Computed values

G₀W₀@r2SCAN gives InGa2AlO6 (Pna21) (atoms: as cut) a one-shot GW band gap of 4.97 eV.